Calculated properties

formula  space group  case  method  remark  result
Ti4CoHg3  P4/mmm  -  r2SCAN  -  DOS near E_F (about ±0.2 eV) 0.581 states/eV per atom
Fe5SiSb2  I4/mcm  -  r2SCAN  -  volume per atom 14 Å³/atom
Sn8Nb7O24(PO4)  Cm  -  r2SCANh  -  calculated bandgap 2.6 eV
TaRh2Ir8  C2/m  -  r2SCAN  -  electric field gradient (EFG) V_zz at tantalum nuclei -2.92 ×10²¹ V/m²; Ta quadrupolar coupling constant C_Q (absolute value) 224 MHz; highest-frequency Ta NQR line 48.0 MHz; electric field gradient (EFG) V_zz at rhodium nuclei -0.84 ×10²¹ V/m²
CaMgCu10  Pmmm  -  r2SCAN  -  modulus of rigidity (G) 47.6 GPa; Young's modulus of elasticity 125 GPa; Poisson ratio 0.31; mass density 6.85 g/cm3; bulk modulus 110 GPa; elastic anisotropy (universal index) 0.08
Cs5SbO  Immm  -  r2SCAN+rVV10  -  formation energy relative to the convex hull 14 meV atom⁻¹; cohesion energy 2.19 eV/atom; mass density 4.57 g/cm3; ΔE_f with SOC -0.830 eV/atom
Fe3Pt4Cu  P4/mmm  -  PBEsol  -  DOS near E_F (about ±0.2 eV) 0.647 states/eV per atom; spin polarisation near the Fermi level -26.92 %; shear modulus (VRH average) 100.9 GPa; Young's modulus (Voigt–Reuss–Hill average) 263.9 GPa; C11 413.9 GPa; C12 102.6 GPa
HP2-SiS2  -  Mn replacing Si (MnSi), atomic position 4e: 0.2, 0.13, 0.66  HSE06  further charges may be stable  (+/0) charge transition level above the VBM 0.11 eV; (+/0) charge transition level below the CBM 3.75 eV; (0/-) charge transition level above the VBM 1.32 eV; (0/-) charge transition level below the CBM 2.54 eV; (-/2-) charge transition level above the VBM 2.54 eV; (-/2-) charge transition level below the CBM 1.32 eV
MgAu3Ga  Pmmn  -  r2SCAN  -  spectral extent of optical hyperbolicity 0.00 eV; ⟨ε_2^inter⟩ (800–2500 nm) 32
CaAgSbO4  I-4  -  PBEsol  doubtful  mean clamped-ion dielectric constant 3.495; zero-frequency electronic refractive index (directional average) 1.870
Ge  -  complex of substitutional Sb and substitutional Sb (SbGe–SbGe)  HSE06  -  (2+/0) charge transition level above the VBM 0.64 eV; (2+/0) charge transition level below the CBM 0.11 eV
AgAu2Sn6  C2/m  -  r2SCAN  -  DOS at the Fermi level 0.29 per eV per atom